Formula & Space group & Functional & Remark & Result \\
\hline
KNaCo$_{2}$Br$_{8}$ & P1, no. 1 & r²SCAN+U+rVV10 & - & total spin moment 0.00 μB/formula unit \\
Ba$_{3}$Y$_{2}$P$_{4}$ & R3, no. 146 & DFT (r2SCAN) & - & total spin moment 0.00 μB/formula unit \\
alpha-gallium germanium telluride & - & r²SCAN+D4 & - & total magnetic moment 0.00 μB/formula unit \\
BaCrPO$_{6}$ & P312, no. 149 & WC & another spin order may be lower & magnetic moment per formula unit 1.00 μB \\
Mo$_{2}$IrO$_{6}$ & P$\bar{3}$m1, no. 164 & DFT (r2SCAN) & not the ground state & total spin moment per formula unit 3.94 μB \\
Ca$_{2}$ZrRuO$_{6}$ & P4/mmm, no. 123 & r²SCAN+rVV10 & another spin order may be lower & net magnetic moment per formula unit 2.08 μB \\
Nd$_{3}$Pd$_{3}$Bi$_{4}$ & I$\bar{4}$3d, no. 220 & DFT (r2SCAN) & 4f moments left out & net magnetic moment 0.00 μB/formula unit \\
Mg5Ni2O8 & P42/mmc & r²SCAN+U & - & magnetic moment 0.00 μB per formula unit \\
Ta$_{8}$Si$_{4}$BiSb$_{3}$ & I422, no. 97 & DFT (r2SCAN) & - & magnetic moment 0.00 μB/formula unit \\
Ti$_{2}$In$_{2}$N & P$\bar{3}$m1, no. 164 & DFT (r2SCAN) & - & magnetic moment 0.00 μB/formula unit \\
GeH3Br & P21/c & r²SCAN+D4 & - & total spin moment 0.00 μB per formula unit \\
Co2V2O7 & C2/c & DFT (PBEsol) & other calculations of this phase find no net moment & net moment 6.00 μB/formula unit \\
beta-trilithium phosphate & - & r²SCAN+rVV10 & - & net moment 0.00 μB per formula unit \\
cristobalite-type BPO4 & I-4 & DFT (r2SCAN) & - & total spin moment 0.00 μB/formula unit \\
LaFeCo & Imma & DFT (r2SCAN) & - & magnetic moment per formula unit 3.05 μB \\
BaLa$_{2}$MoO$_{6}$ & P2$_{1}$, no. 4 & DFT (r2SCAN) & - & total spin moment 0.00 μB/formula unit \\